We ran DFT-HSE06 on a Ga antisite on the Zn site (Ga_{Zn}) in stannite CuZn2GaSe4 and found that its donor level (+1/0) above E_v is 1.78 eV and its donor level (+1/0) below E_c is 0.02 eV.
We ran r2SCAN+U and HSE06 on triclinic La3Mo2O10 (space group No. 1) (remark: signs depend on the cell's orientation) and found that its piezoelectric coefficient d31 is -2.8 pC/N, its piezoelectric coefficient d32 is -0.4 pC/N, its piezoelectric coefficient d33 is 2.1 pC/N, its piezoelectric coefficient d34 is 7.0 pC/N, its piezoelectric coefficient d35 is -5.3 pC/N and its piezoelectric coefficient d36 is 5.7 pC/N.
We ran r2SCAN+rVV10 on orthorhombic NaSn2Cl5 (space group No. 58) and found that its shear modulus is 10.4 GPa, its Young's modulus is 26.2 GPa, its Poisson's coefficient ν is 0.26, its density ρ is 3.48 g cm⁻³, its K is 17.7 GPa and its universal elastic anisotropy (A_U) is 0.74.
When BC8 silicon (P = 2 GPa) is calculated with DFT-PBEsol (remark: doubtful: the k-mesh, or the interpolation on it, may be too coarse), the mean Gruneisen parameter ⟨γ⟩ (300 K) is -0.375. Measurements on Si (diamond, Fd-3m) at ambient pressure find a Grüneisen parameter of 0.44.
When hexagonal BaPd3Si2 (space group No. 191) is calculated with DFT-r2SCAN, the real relative permittivity (n² − k²) at 633 nm is -6.9 and the imaginary permittivity ε″ at 633 nm is 14.
When tetragonal Sc2PtCu2 (space group No. 139) is calculated with DFT-HSE06, the average volume per atom is 16 A^3/atom.
We ran DFT-r2SCAN on hexagonal Au2InSb (space group No. 187) and found that its gold 5d occupation number per atom is 9.6, its Au 5d-band center vs. E_F (occupied states) is -5.15 eV, its indium 5s occupation number per atom is 1.4, its In 5s-band center vs. E_F (occupied states) is -5.51 eV, its indium 5p occupation number per atom is 2.0 and its In 5p-band center vs. E_F (occupied states) is -3.82 eV.
When hexagonal CuCNS (space group No. 186) (biaxially strained by +1% in the (10-10) plane) is calculated with DFT-r2SCAN, the softest optical mode frequency at q = 0 (negative if unstable) is 31.19 cm^-1, the direction-averaged optical dielectric constant is 4.567 and the direction-averaged n(0) is 2.137.
When monoclinic CaMnTiN3 (space group No. 8) is calculated with DFT-r2SCAN, the E_form is -1.2 eV atom⁻¹.
When tetragonal bismuth antimonide (BiSb) (space group No. 107) is calculated with r2SCAN+rVV10, from the Fermi surface, the mean intraband plasma frequency is 1.68 eV.
When tetragonal Ti3Ge (space group No. 82) is calculated with DFT-r2SCAN, the DOS at the Fermi level is 0.82 per eV per atom.
We ran HSE06 + SOC on positive charge carriers (holes) in monoclinic CaCuScSe3 (space group No. 11) and found that its (S²σ/τ)_max at T = 300 K is 10 ×10¹⁰ W/(m K² s), its (S²σ/τ)_max at T = 600 K is 19 ×10¹⁰ W/(m K² s) and its (S²σ/τ)_max at T = 900 K is 25 ×10¹⁰ W/(m K² s).